Calculated properties

r²SCAN gives a (10-1)-oriented monoclinic KSb surface (P2_1/c) an E_surf of 0.22 J/m^2.
r²SCAN gives the (211) surface of BeInGaSnAs4 (I-4) an E_surf of 0.78 J/m^2.
r²SCAN+rVV10 gives the (010) surface of CsErCdTe3 (Cmcm) an E_surf of 0.29 J/m^2.
r²SCAN+rVV10 gives a (015)-oriented orthorhombic Sn2ZnSb2 surface (Imma) an E_surf of 0.64 J/m^2.
r²SCAN+rVV10 predicts that a (101)-oriented orthorhombic Os2LaB2 surface (Fddd) has an E_surf of 2.25 J/m^2.
PET-OMat-S (machine-learned potential) gives a (010)-oriented orthorhombic NiHfGe surface (Pnma) (3.8 Å slab) an E_surf of 1.74 J/m^2.
r²SCAN gives the (111) surface of Ca3Pt2Si2 (Pbcm) an E_surf of 0.98 J/m^2.
PBEsol gives the (110) surface of AuCu3 (Pmmm) (4.3 Å film) an E_surf of 1.38 J/m^2.
r²SCAN gives a (100)-oriented orthorhombic VSr2O4Cl surface (Pbcm) (top layer Cl, then Sr) an E_surf of 0.41 J/m^2.
r²SCAN predicts that a (101)-oriented tetragonal AlCu3Se4 surface (I-42m) (top layer half a layer of Cu, then Se, Cu, Se and Al) has an E_surf of 0.55 J/m^2.
r²SCAN gives a (010)-oriented orthorhombic AlZnON surface (Pca2_1) (top layer ZnO, then AlN) an E_surf of 1.13 J/m^2.
HSE06 predicts that a (11-20)-oriented hexagonal WN2 surface (P6_422) (12.6 Å slab) (remark: doubtful: it includes the strain energy of another functional's geometry) has an E_surf of 2.77 J/m^2.
r²SCAN gives a (102)-oriented tetragonal Pt5SiSb surface (P4/mmm) an E_surf of 1.10 J/m^2.
r²SCAN gives a (001)-oriented tetragonal Be2Zn2MgTe5 surface (P-4m2) an E_surf of 0.46 J/m^2.
r²SCAN predicts that the (213) surface of Fe5B3 (I4/mcm) has an E_surf of 2.59 J/m^2.
r²SCAN gives a (101)-oriented tetragonal Ti2CdBa2O7 surface (P-42_1m) an E_surf of 0.70 J/m^2.
r²SCAN predicts that the (01-12) surface of Ag2PdO3 (R32) (remark: perhaps lowered by a distortion) has an E_surf of 0.88 J/m^2.
MS-B86bl predicts that the (010) surface of Ba2AgCu (P21/m) (9.3 Å film) (remark: doubtful: it includes the strain energy of another functional's geometry) has an E_surf of 0.42 J/m^2.
r²SCAN gives the (101) surface of Rh4Pt5Zn (P4/mmm) (5.4 Å film) (remark: doubtful: it includes the strain energy of another functional's geometry) an E_surf of 2.01 J/m^2.
r²SCAN predicts that a (010)-oriented M-type TaLuO4 surface (C2/c) has an E_surf of 0.79 J/m^2.
r²SCAN predicts that the (30-2) surface of Ba2La2O5 (P21/c) has an E_surf of 0.83 J/m^2.
r²SCAN gives a (110)-oriented α-PbO2-type GeO2 surface (Pbcn) an E_surf of 1.44 J/m^2.
r²SCAN+rVV10 gives a (210)-oriented monoclinic Sn2Mg2AsP3 surface (C2) an E_surf of 0.90 J/m^2.
r²SCAN gives the (11-22) surface of AgCu2Sc3Se6 (P31m) an E_surf of 0.38 J/m^2.